Calculated properties

Eu6TeO12 (space group R-3) by r²SCAN → cell volume (hexagonal axes, 57 atoms) 820.2 Å³, volume per atom 14.39 Å³
CdI2-type HfS2 by PET-OMat-S+D3(BJ) (machine-learned potential) → cell volume (Z = 1) 64.49 Å³, volume per atom 21.50 Å³
BiBa (space group C2/m) by r2SCAN+rVV10 → cell volume (Z = 4) 332.6 Å³
Bi2Mg2LiK (space group P4mm) by r²SCAN → cell volume 189.8 Å³, number of formula units Z 1
TaLuSe4 (space group P2/c) by HSE → cell volume 293.8 Å³, number of formula units Z 2
Ta10Cu9F60 (space group I4/m) by r2SCAN+U → cell volume 3873 Å³, number of formula units Z 2
Zn(OH)F (space group Pnma) by r²SCAN → cell volume 149.3 Å³, number of formula units Z 4, volume per atom 9.330 Å³
Mo2HfC2N (space group P3m1) by r²SCAN → cell volume (6 atoms) 67.09 Å³, volume per atom 11.18 Å³
ErSiO (space group P-3m1) by r2SCAN+rVV10 → cell volume (Z = 2) 101.2 Å³, volume per atom 16.86 Å³
AgLi3 (space group Fm-3m) by r2SCAN+D4 → cell volume (16 atoms) 263.0 Å³
Co3Ta2Si (space group P63/mmc) by GGA-PBE → cell volume 153.5 Å³, number of formula units Z 2
PdNiGe (space group Pnma) by r²SCAN → cell volume 160.8 Å³, number of formula units Z 4, volume per atom 13.40 Å³
RhAlMo2 (space group I4/mmm) by optPBE-vdW → cell volume (Z = 2) 120.2 Å³
Ga2AlZn6V3 (space group C2/m) by HSE → cell volume 333.8 Å³, number of formula units Z 2
AlIn2P3 (space group P3m1) by PET-OMat-S (machine-learned potential) → cell volume (Z = 1) 146.7 Å³
Cu2NiCo (space group P4mm) by PET-OMat-S (machine-learned potential) → cell volume (Z = 1) 45.19 Å³
PtAlSn (space group F-43m) by r²SCAN → cell volume 234.5 Å³, number of atoms in the cell 12
NbBaSbO6 (space group P312) by revPBE → cell volume (Z = 1) 150.3 Å³
ordered Mg0.25Zn0.75O (space group P-4m2) by r²SCAN → cell volume (8 atoms) 94.69 Å³
SrRbBr2I (space group P4/mmm) by PBE+D3(BJ) → cell volume 223.2 Å³, number of atoms in the cell 5
Mn2SbTe (space group P-6m2) by r²SCAN → cell volume 93.60 Å³, number of formula units Z 1
WMo3ReS10 (space group Cm) by r2SCAN+D3(BJ)-ATM → cell volume (Z = 2) 544.8 Å³, volume per atom 18.16 Å³
NaAg2AlH6 (space group Fm-3m) by GGA-PBEsol → cell volume (Z = 4) 409.7 Å³
cubic TiSrO3 by rigid-ion Morse (force field) → cell volume (5 atoms) 60.36 Å³
1T-NbTe2 by BEEF-vdW → cell volume (Z = 1) 84.71 Å³, volume per atom 28.24 Å³
C22H38Cl2O8P2Pt (space group P-1) by r2SCAN+rVV10 → cell volume (Z = 1) 654.8 Å³
KClF (space group I4/mmm) by HSE → cell volume (Z = 4) 274.2 Å³
Pt5Rh3 (space group P4/mmm) by r²SCAN → cell volume 118.4 Å³, number of formula units Z 1
Sn2ZnSr2OS6 (space group P-421m) by HSE → cell volume 603.1 Å³, number of formula units Z 2
SnZn2Cs2Te4 (space group C2/m) by r²SCAN → cell volume (Z = 2) 656.0 Å³
In2AgPt3 (space group P4/mmm) by GGA-PBEsol → cell volume 100.5 Å³, number of atoms in the cell 6, volume per atom 16.75 Å³
NiPt2Y3 (space group P21/m) by r²SCAN → cell volume 258.2 Å³, number of formula units Z 2